{"formula": "NiRhRuO6", "sg": "P-31c", "case": "99Ru Mössbauer spectrum", "xc": "r2SCAN meta-GGA", "Ru isomer shift relative to Ru metal [mm/s]": 0.00, "electric quadrupole interaction parameter eQV_zz for ruthenium [mm/s]": 0.14, "zz component of the Ru electric-field-gradient tensor in its principal axis system [×10²¹ V/m²]": 1.83, "EFG asymmetry parameter η at the Ru site": 0.00}
{"formula": "double perovskite Sr2DyRuO6", "case": "99Ru Mössbauer spectrum", "xc": "r2SCAN meta-GGA", "Ru isomer shift relative to Ru metal [mm/s]": 0.08, "electric quadrupole interaction parameter eQV_zz for ruthenium [mm/s]": 0.04, "zz component of the Ru electric-field-gradient tensor in its principal axis system [×10²¹ V/m²]": 0.51, "EFG asymmetry parameter η at the Ru site": 0.89}
{"formula": "Ru2AlAs", "sg": "P4/mmm", "case": "99Ru Mössbauer spectrum", "xc": "r2SCAN meta-GGA", "Ru isomer shift relative to Ru metal [mm/s]": -0.57, "electric quadrupole interaction parameter eQV_zz for ruthenium [mm/s]": -0.42, "zz component of the Ru electric-field-gradient tensor in its principal axis system [×10²¹ V/m²]": -5.38, "EFG asymmetry parameter η at the Ru site": 0.33}
{"formula": "Ru-1212 (Sr2GdCu2RuO8)", "sg": "P4/mbm", "case": "99Ru Mössbauer spectrum", "xc": "r2SCAN meta-GGA", "Ru isomer shift relative to Ru metal [mm/s]": -0.04, "electric quadrupole interaction parameter eQV_zz for ruthenium [mm/s]": -0.99, "zz component of the Ru electric-field-gradient tensor in its principal axis system [×10²¹ V/m²]": -12.8, "EFG asymmetry parameter η at the Ru site": 0.00}